Calculated properties

According to DFT (PBE), Mn2LaB2 in I4/mmm, tetragonal has a unit-cell volume (Z = 2) of 143.8 Å³.
According to DFT (r2SCAN), VGaO4 in C2/m, monoclinic has a unit-cell volume (Z = 4) of 271.4 Å³.
According to MS0, Ga2Zr3Sc in P-4m2, tetragonal has a unit-cell volume of 123.0 Å³, a number of atoms in the cell of 6 and a volume per atom of 20.50 Å³.
At the r2SCAN+rVV10 level, ZrSeS in P-31m, trigonal shows a unit-cell volume of 879.1 Å³ and a number of formula units Z of 12.
At the DFT (r2SCAN) level, SnCu3 in I4/mmm, tetragonal shows a unit-cell volume of 111.9 Å³, a number of formula units Z of 2 and a volume per atom of 13.99 Å³.
According to r2SCAN+D4, NaK3Cl4 in Cmmm, orthorhombic has a unit-cell volume (16 atoms) of 457.4 Å³.
According to DFT (PBEsol), BaPbAl4O8 in Pm has a unit-cell volume of 203.2 Å³ and a number of formula units Z of 1.
According to DFT (PBE), rock-salt KCl has a unit-cell volume of 258.0 Å³ and a number of formula units Z of 4.
According to PBE+D4, Hg2BiCl in R3m has a unit-cell volume (hexagonal axes) of 425.3 Å³ and a number of atoms in the cell of 12.
At the DFT (r2SCAN) level, Pd2MnO6 in Pnnm, orthorhombic shows a unit-cell volume of 180.2 Å³ and a number of atoms in the cell of 18.
At the DFT (r2SCAN) level, Li4O3 in Pnma, orthorhombic shows a unit-cell volume (28 atoms) of 245.6 Å³ and a volume per atom of 8.770 Å³.
According to SevenNet-0 (machine-learned potential), HfZr2PtS8 in C2/m has a unit-cell volume (24 atoms) of 541.6 Å³.